DFT results

Task: estimate the PBEsol+DMFT result for 1T-palladium diselenide (PdSe2) (+3.6% shear strain between [0001] and [1-100]).
Answer: electronic heat capacity coefficient γ 3.051 mJ/(mol K²)

Q: What does PBEsol+DMFT give for the (11-20) surface of CoNi2InSb [P-6m2] (6.2 Å film)?
A: The electronic heat capacity coefficient γ is 24.235 mJ/(mol K²).

Task: estimate the PBEsol+DMFT result for FeCo₂AlC [P4/mmm].
Answer: electronic heat capacity coefficient γ 20.870 mJ/(mol K²)

Task: estimate the PBEsol+DMFT result for Mg2Ni3Si [R-3m].
Answer: electronic heat capacity coefficient γ 6.636 mJ/(mol K²)

Q: What does PBEsol+DMFT give for the ScPd₂In₂ (0001) surface [P-3m1] (5.5 Å film)?
A: The electronic heat capacity coefficient γ is 5.690 mJ/(mol K²).

Task: estimate the PBEsol+DMFT result for Ti2TaNbC4 [Pmmm].
Answer: electronic heat capacity coefficient γ 5.792 mJ/(mol K²)

Q: What does PBEsol+DMFT give for Sc2TiN3 [Cmcm]?
A: The electronic heat capacity coefficient γ is 3.684 mJ/(mol K²).

Q: What does PBEsol+DMFT give for BaSrCuO₂F₂ [Cmcm]?
A: The electronic heat capacity coefficient γ is 2.177 mJ/(mol K²).

Task: estimate the PBEsol+DMFT result for Fe₃Al₂ [Fdd2] (-0.8% biaxial strain in the (010) plane).
Answer: electronic heat capacity coefficient γ 56.85 mJ/(mol K²)

Task: estimate the PBEsol+DMFT result for VRuRhZn [F-43m].
Answer: electronic heat capacity coefficient γ 2.264 mJ/(mol K²)

Task: estimate the PBEsol+DMFT result for ordered Hf₀.₅Ti₁.₅N [Amm2].
Answer: electronic heat capacity coefficient γ 4.224 mJ/(mol K²)

Task: estimate the PBEsol+DMFT result for MoAlB₄ [P6/mmm].
Answer: electronic heat capacity coefficient γ 5.892 mJ/(mol K²)